Computed values

crystal	functional	result
Ibam Ba2ZnAs2 (010)/F-43m ZnSe (110) stack	r²SCAN+rVV10	W_sep 0.609 J/m^2; shortest interfacial contact distance 2.35 Å; interfacial dipole -2.48 eV
F-43m TaRuSb (110)/I-42d CdGeAs2 (101) stack	r²SCAN+rVV10	W_sep 1.57 J/m^2; shortest interfacial contact distance 2.53 Å; interfacial dipole -0.277 eV
I4/mmm In(110) on I4/mmm TiGa3(112), fit 2	r²SCAN+rVV10	W_sep 1.38 J/m^2; shortest interfacial contact distance 2.92 Å; contact potential difference (CPD) -0.154 eV
Fm-3m Ir(110) on P4/mmm MnIr(112), fit 2	r²SCAN+rVV10	W_sep 6.58 J/m^2; shortest interfacial contact distance 2.65 Å; contact potential difference (CPD) 0.866 eV